Computed values

| Crystal | Symmetry | Case | Functional | Remark | Energy of formation [eV] |
|---|---|---|---|---|---|
| MgAl2Se4 | I-4 | neutral magnesium vacancy (V_Mg), 35-atom supercell, elemental reference states | PBEsol+D3(BJ) | doubtful: it includes the strain energy of another functional's geometry | 4.94 |